DFT results

1. La$_2$AuAl$_6$Si$_4$ in R-3m, no. 166: DFT (r2SCAN) energy above hull 0.0 meV/atom, cohesive energy 4.44 eV/atom, states at Fermi level 0.27 per eV per atom, unenhanced Sommerfeld coefficient 8.2 mJ/(mol K²), density 4.57 g/cm³, formation energy with spin-orbit coupling -0.485 eV/atom